DFT results

With DFT-r2SCAN, we obtain for HfSc2O5 (No. 36) a unit cell volume (Z = 4) of 427.8 Å³.
With DFT-HSE06, we obtain for Cu3LuSe2I2 (No. 160) a unit cell volume (hexagonal axes) of 608.2 Å³, a number of formula units Z of 3 and a volume per atom of 25.34 Å³.